{"formula": "Co3Fe", "sg": "Pm-3m", "xc": "PBE", "total magnetic moment per formula unit [μB]": 7.45}
{"formula": "hexagonal TiV3Os3C2", "sg": "P63mc", "xc": "r2SCAN", "total magnetic moment per formula unit [μB]": 0.00}
{"formula": "tetragonal Co2PdPtCu4", "sg": "P4mm", "xc": "PBEsol", "remark": "another spin order may be lower", "total magnetic moment per formula unit [μB]": 3.90}
{"formula": "tetragonal CrMnRh4Al2", "sg": "P4/mmm", "xc": "PBEsol", "remark": "other calculations of this phase find no net moment", "total magnetic moment per formula unit [μB]": 7.02}